When InN2Y (space group P4/nmm, no. 129) is calculated with DFT (PBE), the volume of the conventional unit cell is 111.7 Å³, the number of formula units Z is 2 and the volume per atom is 13.96 Å³.
When GaLa2NiSi2 (space group Imm2, no. 44) is calculated with r2SCAN meta-GGA, the volume of the conventional unit cell is 258.4 Å³, the number of atoms in the cell is 12 and the volume per atom is 21.53 Å³.